{"formula": "trigonal In₂Ti₆O", "sg": "P3̄m1", "case": "initial symmetry P3̄m1", "xc": "MS0", "remark": "doubtful: it includes the strain energy of another functional's geometry", "formation energy [eV per atom]": -0.8}
{"formula": "monoclinic RuTa₅", "sg": "C2/m", "xc": "SCAN", "remark": "doubtful: it includes the strain energy of another functional's geometry", "formation energy [eV per atom]": -0.2}
{"formula": "trigonal Al₂Li₃PdZr₂", "sg": "P3m1", "xc": "GGA-PBEsol", "formation energy [eV per atom]": -0.1}
{"formula": "Na3Ce3ThS8", "sg": "R-3m", "xc": "r2SCAN+rVV10", "formation energy [eV per atom]": -2.1}
{"formula": "tetragonal AuLaN", "sg": "P4/nmm", "xc": "TM", "remark": "doubtful: it includes the strain energy of another functional's geometry", "formation energy [eV per atom]": -0.9}
{"formula": "rhombohedral Mn₃YBa₄O₁₂", "sg": "R3̄m", "xc": "r2SCAN+U", "formation energy [eV per atom]": -2.7}
{"formula": "monoclinic AgH₃NI", "sg": "P2₁/m", "xc": "PET-MAD-S 1.6 (machine-learned potential)", "formation energy [eV per atom]": -0.4}
{"formula": "rhombohedral Pu₂TeI₂", "sg": "R3̄m", "xc": "r2SCAN+rVV10", "formation energy [eV per atom]": -1.4}
{"formula": "tetragonal Ti₂Cu₂Nd₂Ba₂O₁₁", "sg": "P4/mmm", "xc": "r2SCAN+U", "formation energy [eV per atom]": -3.0}
{"formula": "monoclinic MoLaO₄", "sg": "C2/c", "xc": "HSE", "formation energy [eV per atom]": -2.7}
{"formula": "cubic Zn₅Ni₈Sc₃", "sg": "Pm3̄m", "xc": "r²SCAN", "formation energy [eV per atom]": -0.4}
{"formula": "orthorhombic AgRbH₂Br₄", "sg": "I222", "xc": "r²SCAN", "formation energy [eV per atom]": -0.8}
{"formula": "monoclinic LaCsP₄O₁₂", "sg": "P2₁", "xc": "B3LYP", "formation energy [eV per atom]": -2.6}
{"formula": "Ni4BiSb12", "sg": "Im-3", "xc": "r²SCAN", "formation energy [eV per atom]": -0.1}
{"formula": "orthorhombic Hg₂PbSSe₂", "sg": "Cmc2₁", "xc": "PET-MAD-S 1.6 (machine-learned potential)", "formation energy [eV per atom]": -0.3}
{"formula": "Ti3S2Se4", "sg": "P3m1", "xc": "mBEEF", "remark": "doubtful: it includes the strain energy of another functional's geometry", "formation energy [eV per atom]": -1.2}
{"formula": "rhombohedral PdBi₂AgO₆", "sg": "R3", "xc": "r²SCAN", "formation energy [eV per atom]": -0.8}
{"formula": "CsRbPdH2", "sg": "R3m", "xc": "AM05", "formation energy [eV per atom]": -0.3}
{"formula": "rhombohedral RuIr₃Te₈", "sg": "R3̄", "xc": "MS0", "remark": "doubtful: it includes the strain energy of another functional's geometry", "formation energy [eV per atom]": -0.3}
{"formula": "CoPdP", "sg": "P4/nmm", "xc": "r2SCAN+rVV10", "formation energy [eV per atom]": -0.6}
{"formula": "rhombohedral LuRb₃Br₆", "sg": "R3̄", "xc": "r²SCAN", "formation energy [eV per atom]": -2.2}
{"formula": "trigonal MnFrAtO₆", "sg": "P312", "xc": "r2SCAN+U", "formation energy [eV per atom]": -1.1}
{"formula": "trigonal In₂Al₂AsBi₃", "sg": "P3m1", "xc": "HSE", "remark": "doubtful: it includes the strain energy of another functional's geometry", "formation energy [eV per atom]": -0.1}
{"formula": "orthorhombic CuIrS₄", "sg": "Cmmm", "xc": "GGA-PBEsol", "formation energy [eV per atom]": 0.0}